Calculated properties

We ran PBE on Cs2RbInF6 (space group Fm-3m) and found that its cell volume is 900.2 Å³ and its number of formula units Z is 4.

We ran HSE06 on rhombohedral Zn3Ca2Si (space group R-3m, No. 166) and found that its cell volume (hexagonal axes) is 357.0 Å³, its number of atoms in the cell is 18 and its volume per atom is 19.83 Å³.

We ran r2SCAN on monoclinic CuTaLaSi (space group C2/m, No. 12) and found that its cell volume (96 atoms) is 1979 Å³ and its volume per atom is 20.61 Å³.

When monoclinic Ga2In3N2Sb3 (space group C2, No. 5) is calculated with N12, the cell volume (20 atoms) is 461.0 Å³.

We ran r2SCAN+rVV10 on C26H8Br2F14N2O4 (space group P-1) and found that its cell volume (Z = 1) is 615.5 Å³.

When orthorhombic W3Al2Li2TeO16 (space group Cmm2, No. 35) is calculated with r2SCAN, the cell volume is 493.4 Å³ and the number of atoms in the cell is 48.

When tetragonal AgCuBr2 (space group P-4m2, No. 115) is calculated with PET-OMat-S (machine-learned potential), the cell volume is 107.7 Å³, the number of formula units Z is 1 and the volume per atom is 26.92 Å³.

When monoclinic GeSSe (space group P21/m, No. 11) is calculated with LDA, the cell volume is 120.4 Å³, the number of formula units Z is 2 and the volume per atom is 20.07 Å³.

We ran PET-OMAD-S (machine-learned potential) on rhombohedral Hg2Cd2Se3Te (space group R3m, No. 160) and found that its cell volume (hexagonal axes, 24 atoms) is 718.2 Å³ and its volume per atom is 29.92 Å³.

We ran HSE06 on monoclinic InNaMg2Se4 (space group Cm, No. 8) and found that its cell volume (16 atoms) is 452.1 Å³.

When In2Al2NSb3 (space group R3m) is calculated with MACE-MPA-0 (machine-learned potential), the cell volume (hexagonal axes, Z = 3) is 653.9 Å³ and the volume per atom is 27.25 Å³.

We ran r2SCAN+rVV10 on Pt3Cd (space group P4/mmm) and found that its cell volume is 63.50 Å³ and its number of atoms in the cell is 4.